First-principles data

Within r²SCAN+rVV10, C8H4N2O2 [P2_1/c] is found to have a valence-band separation E_v1 − E_v2 of 0.00 eV.